First-principles data

| Crystal | Symmetry | Theory | Result |
|---|---|---|---|
| Hg₂MgAgF₈ | P1̄ | r2SCAN shifted to the HSE06 gap | direct optical absorption onset E_onset at 1 μm⁻¹ 2.96 eV; calculated absorption onset energy minus bandgap 0.01 eV; direct optical absorption onset E_onset at 10 μm⁻¹ 2.97 eV; direct-transition absorption coefficient α(589 nm) 0.00 per μm; theoretical maximum power conversion efficiency of a 0.5 μm thick solar cell from direct absorption 2.8 % |
| CaScPu2O8 | Pmmn | r2SCAN shifted to the HSE06 gap | static index of refraction (electronic only) 2.21; ion-clamped dielectric constant 4.89; index of refraction n for 589 nm light 2.36; long-wavelength Δn 0.391; double refraction for 589 nm light 0.579; direct optical absorption onset E_onset at 1 μm⁻¹ 2.69 eV |
| Ba3AgSbO6 | R-3c | r²SCAN | calculated energy gap 2.55 eV |
| In₂TeO₆ | P321 | r²SCAN | powder SHG coefficient 0.19 pm/V; maximum SHG coefficient d for parallel pump and harmonic polarizations 0.27 pm/V; Miller's delta 0.007 pm/V |